First-principles data

[r2SCAN] ZnPdO3 in R-3: E_form = -0.9 eV per atom